DFT results

## Ti3Mo2Ge3C8 (P3m1), on the lattice of Ti3Mo2Si3C8
DFT-r2SCAN results
lowest zone-center optical phonon frequency (negative if imaginary): 30.49 cm^-1

## AgPb2Cl6 (P42/mnm)
r²SCAN+rVV10 results
V_zz at the Ag nucleus: -5.64 ×10²¹ V/m²
η of the EFG at Ag: 0.14
V_zz at the Pb nucleus: 6.90 ×10²¹ V/m²
η of the EFG at Pb: 0.44